Simulation summary

MnAu5 [Cmmm] | PET-OMat-S (machine-learned potential) | unit-cell volume (12 atoms) 209.7 Å³
ReSn2S2Se4 [P3m1] | r2SCAN+rVV10 | unit-cell volume 211.4 Å³ | number of formula units Z 1
monoclinic Ca4MgZnP2As2 [Cm] | PBEsol | unit-cell volume 460.7 Å³ | number of formula units Z 2 | volume per atom 23.03 Å³
tetragonal U2Rh2Sn [P4/mbm] | r2SCAN | unit-cell volume (Z = 2) 210.8 Å³
orthorhombic Mg3IrCu [Cmcm] | r2SCAN | unit-cell volume (20 atoms) 324.6 Å³ | volume per atom 16.23 Å³
tetragonal BaSr2SnO [P4/mmm] | MS1 | unit-cell volume 147.9 Å³ | number of atoms in the cell 5
B1 yttrium phosphide | PBE | unit-cell volume 182.2 Å³ | number of formula units Z 4
AgPAsN [I212121] | PET-OMat-S (machine-learned potential) | unit-cell volume (16 atoms) 275.7 Å³
tetragonal HfMgAl2 [P4/mmm] | PET-OMat-S (machine-learned potential) | unit-cell volume (4 atoms) 72.67 Å³
Ca3Ni4B4N3 [I4/mmm] | r2SCAN | unit-cell volume 311.4 Å³ | number of formula units Z 2
trigonal In2AgAu3Sn3 [P3m1] | vdW-DF-C09 | unit-cell volume 211.7 Å³ | number of atoms in the cell 9
tetragonal ZrNi2Si2 [I4/mmm] | BLYP | unit-cell volume (Z = 2) 145.5 Å³
tetragonal ZnMnSnO4 [P4122] | r2SCAN+U | unit-cell volume (28 atoms) 339.4 Å³
rhombohedral RaGaH3 [R3m] | r2SCAN | unit-cell volume (hexagonal axes) 248.6 Å³ | number of atoms in the cell 15
tetragonal Na2ZnS2 [P-4m2] | HSE06 | unit-cell volume 98.05 Å³ | number of formula units Z 1
Bi3Te2S [P-3m1] | rev-vdW-DF2 | unit-cell volume (Z = 2) 387.8 Å³ | volume per atom 32.32 Å³
tetragonal Ti5Ru3 [P4/mmm] | MACE-MPA-0 (machine-learned potential) | unit-cell volume 119.8 Å³ | number of formula units Z 1
BaSnF4 [Amm2] | SevenNet-0 (machine-learned potential) | unit-cell volume 239.4 Å³ | number of atoms in the cell 12
Ta2RuAl3 [P63/mmc] | MACE-MPA-0 (machine-learned potential) | unit-cell volume (12 atoms) 186.5 Å³
orthorhombic CdZn5O6 [Pmm2] | PBE | unit-cell volume 156.8 Å³ | number of formula units Z 1
cubic Sc6MgIn [Fm-3m] | r2SCAN | unit-cell volume 759.0 Å³ | number of atoms in the cell 32
β-tin nitride [P63/m] | PBE | unit-cell volume 240.3 Å³ | number of atoms in the cell 14
rhombohedral CoCuSi4 [R-3m] | r2SCAN | unit-cell volume (hexagonal axes) 239.9 Å³ | number of formula units Z 3
AlV6N7 [R-3m] | r2SCAN | unit-cell volume (hexagonal axes, 42 atoms) 355.3 Å³